First-principles data

At the r2SCAN meta-GGA level, tetragonal Hf<sub>2</sub>Ga [I4/mcm, no. 140] shows a unscreened plasma energy of free electrons of 4.19 eV, a least unscreened plasma energy over polarisations of 3.46 eV, a lowest plasmon of 16.97 eV, a sunlight absorbed by an opaque piece of 46 %, a daylight through a 10 nm film of 35 % and a width of hyperbolic range of 0.00 eV.
At the r2SCAN meta-GGA level, tetragonal SrCu<sub>4</sub>Ag<sub>8</sub> [I4/mmm, no. 139] shows a unscreened plasma energy of free electrons of 6.04 eV, a least unscreened plasma energy over polarisations of 5.60 eV, a lowest plasmon of 7.18 eV, a plasmonic quality −ε1/ε2 at 633 nm of 2.4, a sunlight absorbed by an opaque piece of 21 % and a daylight through a 10 nm film of 46 %.
According to r2SCAN meta-GGA, tetragonal VRhGa<sub>2</sub> [P4/mmm, no. 123] has a unscreened plasma energy of free electrons of 2.94 eV, a lowest plasmon of 18.66 eV, a sunlight absorbed by an opaque piece of 45 %, a daylight through a 10 nm film of 22 %, a width of hyperbolic range of 0.00 eV and a mean interband ε2 from 800 to 2500 nm of 31.
According to r2SCAN+rVV10, monoclinic La<sub>4</sub>SbAsSe<sub>2</sub> [P2/m, no. 10] has a unscreened plasma energy of free electrons of 3.70 eV, a least unscreened plasma energy over polarisations of 3.57 eV, a lowest plasmon of 1.37 eV, a width of clear window above plasmon of 0.31 eV, a sunlight absorbed by an opaque piece of 61 % and a daylight through a 10 nm film of 56 %.
According to r2SCAN meta-GGA, SrMg [C2/m] has a unscreened plasma energy of free electrons of 4.01 eV, a least unscreened plasma energy over polarisations of 3.63 eV, a lowest plasmon of 8.79 eV, a plasmonic quality −ε1/ε2 at 633 nm of 1.3, a sunlight absorbed by an opaque piece of 30 % and a daylight through a 10 nm film of 48 %.
At the r2SCAN meta-GGA level, SrPdTl2 [Cmcm] shows a unscreened plasma energy of free electrons of 4.50 eV, a least unscreened plasma energy over polarisations of 4.02 eV, a lowest plasmon of 10.61 eV, a plasmonic quality −ε1/ε2 at 633 nm of 0.18, a sunlight absorbed by an opaque piece of 37 % and a daylight through a 10 nm film of 28 %.
According to r2SCAN meta-GGA, tetragonal CaAu<sub>3</sub>Sn [P4/nmm, no. 129] has a unscreened plasma energy of free electrons of 4.48 eV, a least unscreened plasma energy over polarisations of 4.25 eV, a lowest plasmon of 10.31 eV, a plasmonic quality −ε1/ε2 at 633 nm of 0.83, a sunlight absorbed by an opaque piece of 34 % and a daylight through a 10 nm film of 34 %.
At the r2SCAN meta-GGA level, Nb2Ru3Ir3 [Pmmm] shows a unscreened plasma energy of free electrons of 6.25 eV, a least unscreened plasma energy over polarisations of 5.67 eV, a lowest plasmon of 13.24 eV, a sunlight absorbed by an opaque piece of 34 %, a daylight through a 10 nm film of 10 % and a width of hyperbolic range of 0.00 eV.